Pd₆AuAl intermetallic (P4/mmm) was studied in DFT (r2SCAN), where its CIE L* equals 83, its CIELAB red-green coordinate a* equals 1, its CIE b* equals 4 and its C* equals 4. Within DFT (r2SCAN), Ti₂FeCo intermetallic (P4/mmm) is found to have a CIE L* of 77, a CIELAB red-green coordinate a* of 1, a CIE b* of 0.00 and a C* of 1. Within DFT (r2SCAN), Rh₃Zn₈ intermetallic (C2/m) is found to have a CIE L* of 76, a CIELAB red-green coordinate a* of 2, a CIE b* of 7 and a C* of 7. Within DFT (r2SCAN), La₃RuAg₂ intermetallic (P2/m) is found to have a CIE L* of 80, a CIELAB red-green coordinate a* of -2, a CIE b* of 3 and a C* of 4. Within DFT (r2SCAN), cobalt palladium indium selenide (CoPd₃In₂Se₆) (P-3m1) is found to have a CIE L* of 76, a CIELAB red-green coordinate a* of 3, a CIE b* of 2 and a C* of 3. Within DFT (r2SCAN), Mg₆PtAu₅ intermetallic (Immm) is found to have a CIE L* of 94, a CIELAB red-green coordinate a* of -1, a CIE b* of 2 and a C* of 2. Ni₂IrGa₃ intermetallic (P4/mmm) was studied in DFT (r2SCAN), where its CIE L* equals 74, its CIELAB red-green coordinate a* equals 3, its CIE b* equals 5 and its C* equals 6. Y₄RhTe₂Se (P2/m) was studied in r2SCAN+rVV10, where its CIE L* equals 64, its CIELAB red-green coordinate a* equals -3, its CIE b* equals -3 and its C* equals 4. Ca3Pd4Sb2 (C2/m) was studied in DFT (r2SCAN), where its CIE L* equals 75, its CIELAB red-green coordinate a* equals 4, its CIE b* equals 11 and its C* equals 11. Within DFT (r2SCAN), AgAu₂Zn₆ intermetallic (C2/m) is found to have a CIE L* of 91, a CIELAB red-green coordinate a* of 0.00, a CIE b* of 11 and a C* of 11. Within DFT (r2SCAN), Co₃Ir intermetallic (I4/mmm) is found to have a CIE L* of 83, a CIELAB red-green coordinate a* of -1, a CIE b* of 2 and a C* of 3. Within DFT (r2SCAN), Ba₃Pd₈Pt intermetallic (R-3m) is found to have a CIE L* of 77, a CIELAB red-green coordinate a* of -1, a CIE b* of 1 and a C* of 1. strontium nickel aluminum germanide (Sr₂Ni₄AlGe₃) (P-4m2) was studied in DFT (r2SCAN), where its CIE L* equals 80, its CIELAB red-green coordinate a* equals 0.00, its CIE b* equals 15 and its C* equals 15. La₃Ru₂Zn₉ intermetallic (Immm) was studied in DFT (r2SCAN), where its CIE L* equals 83, its CIELAB red-green coordinate a* equals -1, its CIE b* equals 6 and its C* equals 6. Within DFT (r2SCAN), La2Pd4Al3Si (P-4m2) is found to have a CIE L* of 80, a CIELAB red-green coordinate a* of 0.00, a CIE b* of 8 and a C* of 8. Mg₄CuIn₃ intermetallic (P4/mmm) was studied in DFT (r2SCAN), where its CIE L* equals 94, its CIELAB red-green coordinate a* equals -2, its CIE b* equals 6 and its C* equals 6.